r2SCAN meta-GGA run on SrIr4Si2 (P4_2/mnm) finished: mean Bader basin volume (Sr) = 15.6 Å³, mean Bader basin volume (Ir) = 18.7 Å³, mean Bader basin volume (Si) = 11.5 Å³
r2SCAN+rVV10 run on C16H9NO2S (P-1) finished: mean Bader basin volume (C) = 10.0 Å³, mean Bader basin volume (H) = 6.7 Å³, mean Bader basin volume (O) = 15.6 Å³, mean Bader basin volume (N) = 14.3 Å³, mean Bader basin volume (S) = 26.5 Å³
r2SCAN meta-GGA run on Fe3Ta2Se8 (Pbam) finished: mean Bader basin volume (Fe) = 12.3 Å³, mean Bader basin volume (Ta) = 13.2 Å³, mean Bader basin volume (Se) = 27.9 Å³
r2SCAN meta-GGA run on Zn2GaAl (P4/mmm) finished: mean Bader basin volume (Zn) = 15.5 Å³, mean Bader basin volume (Ga) = 18.1 Å³, mean Bader basin volume (Al) = 12.8 Å³
r2SCAN meta-GGA run on Ta10W (C2/m) finished: mean Bader basin volume (Ta) = 17.5 Å³, mean Bader basin volume (W) = 20.5 Å³
r2SCAN meta-GGA run on La5Pt6 (Cmmm) finished: mean Bader basin volume (La) = 21.5 Å³, mean Bader basin volume (Pt) = 27.5 Å³
r2SCAN+U+rVV10 run on MnZrI6 (P-31c) finished: mean Bader basin volume (Mn) = 13.4 Å³, mean Bader basin volume (Zr) = 14.2 Å³, mean Bader basin volume (I) = 45.6 Å³
r2SCAN meta-GGA run on Sc2Ge5 (Pmmn) finished: mean Bader basin volume (Sc) = 11.3 Å³, mean Bader basin volume (Ge) = 21.3 Å³